formula  space group  system  method  result
alpha-Sr2CrO4  I4/mmm  start: r²SCAN  spin-polarised G0W0@r2SCAN (with PBEsol+U's spin-orbit coupling added)  splitting of the conduction edge between the spins by G0W0 from r2SCAN with spin-orbit coupling 0.00 eV; margin from the conduction edge up to the lowest empty d level by G0W0 from r2SCAN with spin-orbit coupling 0.00 eV
Ca2MnWO6  R3  -  spin-polarised G0W0@r2SCAN (with PBEsol+U's spin-orbit coupling added)  splitting of the conduction edge between the spins by G0W0 from r2SCAN with spin-orbit coupling 0.00 eV; band gap by G0W0 from r2SCAN with spin-orbit coupling 2.90 eV; margin from the conduction edge up to the lowest empty d level by G0W0 from r2SCAN with spin-orbit coupling 0.00 eV
VSbO4  I41md  start: r²SCAN  spin-polarised G0W0@r2SCAN (with PBE+U's spin-orbit coupling added)  splitting of the conduction edge between the spins by G0W0 from r2SCAN with spin-orbit coupling 0.33 eV; margin from the conduction edge up to the lowest empty d level by G0W0 from r2SCAN with spin-orbit coupling 0.56 eV